K2CuVSe2S2 in Fdd2, No. 43, temperature: 300 / Boltzmann equation in r²SCAN / mean width of the phonons, as a share of their frequency, at 300 K by the Boltzmann equation in r2SCAN: 6.13 % / share of the lattice thermal conductivity that is tunnelling between modes at 300 K by the Boltzmann equation in r2SCAN: 27.50 %
Er2CTe in R-3m, No. 166, temperature: 300 / Boltzmann equation in r²SCAN+rVV10 / mean width of the phonons, as a share of their frequency, at 300 K by the Boltzmann equation in r2SCAN: 1.81 % / share of the lattice thermal conductivity that is tunnelling between modes at 300 K by the Boltzmann equation in r2SCAN: 1.32 %